compound & space group & theory & bulk modulus [GPa] \\
\hline
Ag₃VS₄ & P4̄3m, no. 215 & r2SCAN+rVV10 & 64 \\
Rh2VIn & P4/mmm & r²SCAN & 194 \\